Calculated properties

We ran PBE on NiNbB (F-43m, No. 216) and found that its cell volume V (12 atoms) is 146.6 Å³.
We ran MACE-MPA-0 (machine-learned potential) on Ta3SbO10 (Pm, No. 6) and found that its cell volume V (Z = 1) is 238.9 Å³ and its volume per atom is 17.07 Å³.
We ran vdW-DF-cx on ordered Cs0.5Rb0.5I (P-6m2, No. 187) and found that its cell volume V (4 atoms) is 207.2 Å³.
When Lu2AsBi (P4/nmm, No. 129) is calculated with PBEsol, the cell volume V (Z = 2) is 228.8 Å³ and the volume per atom is 28.60 Å³.